Calculated properties

- RaBaW₂O₈ in I4̄: HSE06 unit cell volume (24 atoms) 421.0 Å³
- BaAl₂Ge in C2/m: r2SCAN unit cell volume 4101 Å³, number of formula units Z 40